Simulation summary

Compound; Space group; Case; Theory; Result; lab value
tetragonal SrO₂ (strontium peroxide); I4/mmm; -; r2SCAN+rVV10; "density ρ 4.83 g/cm3; atomization energy per atom 4.71 eV atom⁻¹"; density = 4.71 g/cm³ (tetragonal, X-ray density)
Cd2TcO4; Pbam; -; r2SCAN; "density ρ 7.45 g/cm3; formation energy with respect to competing phases 4 meV per atom; atomization energy per atom 4.26 eV atom⁻¹"; -
Sb4O5; I-4m2; -; r2SCAN; "density ρ 4.94 g/cm3; formation energy with respect to competing phases 35 meV per atom; atomization energy per atom 3.98 eV atom⁻¹"; -
hexagonal scandium hafnium boride (ScHfB₄); P6/mmm; -; r2SCAN; "density ρ 7.41 g/cm3; atomization energy per atom 6.86 eV atom⁻¹; electronic density of states at the Fermi level N(E_F) 0.21 per eV per atom"; -
monoclinic lanthanum magnesium manganese oxide (La₂MgMnO₆); P2₁/c; -; r2SCAN+U; density ρ 6.43 g/cm3; -
orthorhombic rubidium protactinium selenide (RbPaSe₃); Pnma; -; r2SCAN; "density ρ 5.60 g/cm3; atomization energy per atom 4.56 eV atom⁻¹"; -
tetragonal potassium palladium germanide (KPdGe); P4/nmm; -; r2SCAN; "density ρ 4.76 g/cm3; formation energy with respect to competing phases 10 meV per atom; atomization energy per atom 3.32 eV atom⁻¹; electronic density of states at the Fermi level N(E_F) 0.33 per eV per atom"; -
trigonal potassium actinium bismuth sulfide (KAc₅Bi₄S₂); P-3m1; -; optB86b-vdW; "density ρ 7.82 g/cm3; formation energy with respect to competing phases 35 meV per atom"; -
trigonal BaZrTeO₆; P312; -; r2SCAN; "density ρ 5.15 g/cm3; formation energy with respect to competing phases 14 meV per atom; atomization energy per atom 5.54 eV atom⁻¹"; -
tetragonal LiGaO₂ (lithium gallate); I4₁/amd; -; r2SCAN; "density ρ 5.23 g/cm3; formation energy with respect to competing phases 60 meV per atom; atomization energy per atom 4.68 eV atom⁻¹"; LiGaO2 (phase not stated): density = 4187 kg/m³, or 4.187 g/cm³ (single crystal, orthorhombic 2mm)
Li5Pt2; P4/mbm; -; LDA; "density ρ 7.09 g/cm3; electronic density of states at the Fermi level N(E_F) 0.28 per eV per atom"; -
hexagonal intermetallic Th₇Ag₃; P6₃mc; spin-paired calculation; r2SCAN; "density ρ 10.87 g/cm3; atomization energy per atom 5.00 eV atom⁻¹; electronic density of states at the Fermi level N(E_F) 1.084 per eV per atom"; -
orthorhombic ordered Zr₂.₅Ti₀.₅O; P222₁; -; PBEsol; "density ρ 6.65 g/cm3; electronic density of states at the Fermi level N(E_F) 0.80 per eV per atom"; -
tetragonal intermetallic RhPdAl₂; P4/mmm; -; r2SCAN; "density ρ 7.97 g/cm3; formation energy with respect to competing phases 54 meV per atom; atomization energy per atom 5.17 eV atom⁻¹; electronic density of states at the Fermi level N(E_F) 0.41 per eV per atom"; -
Sr2CoH4; I4/mmm; -; r2SCAN; "density ρ 3.92 g/cm3; formation energy with respect to competing phases 135 meV per atom; atomization energy per atom 2.95 eV atom⁻¹; electronic density of states at the Fermi level N(E_F) 0.15 per eV per atom"; -
orthorhombic NiSi (nickel monosilicide); Pmmn; -; r2SCAN; "density ρ 6.37 g/cm3; formation energy with respect to competing phases 61 meV per atom; atomization energy per atom 5.07 eV atom⁻¹; electronic density of states at the Fermi level N(E_F) 0.25 per eV per atom"; NiSi (Pnma): density = 5.927 g/cm³ (X-ray)